At the r2SCAN+rVV10 level, YInSe3 (R3m) (remark: without LO-TO splitting) shows a highest zone-center phonon of 248 cm⁻¹.